We ran HSE06+D3 on zinc-blende AlAs and found that its elastic constant C33 is 122 GPa, its elastic constant C44 is 59.1 GPa and its elastic constant C66 is 59.1 GPa. In experiments on it, the C44 is 57.2 GPa (zinc blende, 300 K).
When AlB2-type TaB2 (P6/mmm) is calculated with RPBE, the elastic constant C33 is 424 GPa, the elastic constant C44 is 198 GPa and the elastic constant C66 is 218 GPa.